Computed values

crystal & space group & case & theory & computed band-gap energy [eV] & experiment \\
\hline
ZrNi2Sn & P63/mmc & - & vdW-DF3-opt1 & 0.00 & ZrNi2Sn (Heusler, Fm-3m): band gap 0 eV (a metal, no gap) \\
HgAl2Cl8 & C2/c, No. 15 & - & HSE06 hybrid DFT & 3.95 & - \\
CsHgN3O6 & R3 & -4.5% biaxial strain in the (0001) plane, other dimensions held & HSEsol & 2.85 & - \\
Zr3IrCu2Al3 & P-62m, No. 189 & - & r2SCAN meta-GGA & 0.00 & - \\